{"compound": "hexagonal PuPdSn", "space_group": "P-62m", "method": "DFT-PBE", "unit cell volume (Z = 3) [Å³]": 204.8}
{"compound": "CsCl-type MgAu", "method": "DFT (r2SCAN)", "unit cell volume (Z = 1) [Å³]": 35.02}
{"compound": "orthorhombic Al₃NP₂", "space_group": "Imm2", "method": "DFT (r2SCAN)", "unit cell volume [Å³]": 197.5, "number of formula units Z": 2, "volume per atom [Å³]": 16.46}
{"compound": "LiYCu4", "space_group": "F-43m", "method": "rSCAN", "unit-cell volume (24 atoms) [Å³]": 356.7, "volume per atom [Å³]": 14.86}
{"compound": "orthorhombic Pd₅AuBi₄", "space_group": "Immm", "method": "PET-OMat-S (machine-learned potential)", "cell volume V [Å³]": 437.2, "number of formula units Z": 2}
{"compound": "tetragonal Tl₅AuO₂Se", "space_group": "P4/mmm", "method": "DFT (r2SCAN)", "unit cell volume (Z = 1) [Å³]": 260.1}
{"compound": "cubic Sn₃N₄ (tin(IV) nitride)", "space_group": "I-43d", "method": "DFT-PBE", "cell volume [Å³]": 429.9, "number of formula units Z": 4}
{"compound": "tetragonal Pt₇CdSi₂", "space_group": "I4/mmm", "method": "DFT (r2SCAN)", "unit cell volume [Å³]": 314.2, "number of formula units Z": 2}